Calculated properties

With r²SCAN+rVV10, we obtain for Si$_2$OTeF$_4$ (Cmcm, no. 63) a cell volume of 561.0 Å³ and a number of atoms in the cell of 32.